We ran DFT-r2SCAN on Ga3AlPAs3 (space group Pmm2) and found that its unit-cell volume is 177.2 Å³, its number of atoms in the cell is 8 and its volume per atom is 22.15 Å³.